First-principles data

crystal  symmetry  theory  result
tetragonal Hf4GaSb  P4/mcc  DFT (r2SCAN)  volume of the unit cell (Z = 2) 248.9 Å³
cubic TaN  -  MS2  volume of the unit cell 83.92 Å³; number of atoms in the cell 8
rhombohedral InGeSb  R-3m  DFT-PBEsol  volume of the unit cell (hexagonal axes) 551.8 Å³; number of atoms in the cell 18; volume per atom 30.65 Å³
monoclinic Ba2Fe2As2N  C2/m  DFT (r2SCAN)  volume of the unit cell 310.1 Å³; number of formula units Z 2
tetragonal K4CrO5  I4  DFT (r2SCAN)  volume of the unit cell 333.4 Å³; number of atoms in the cell 20; volume per atom 16.67 Å³
tetragonal Y2AuPt3  P4mm  SevenNet-0 (machine-learned potential)  volume of the unit cell (6 atoms) 119.3 Å³
rhombohedral Zr2Tc3Mn  R-3m  DFT (r2SCAN)  volume of the unit cell (hexagonal axes) 303.3 Å³; number of formula units Z 3
monoclinic Sn2Sb2Te5  Cm  DFT-PBEsol  volume of the unit cell 581.3 Å³; number of atoms in the cell 18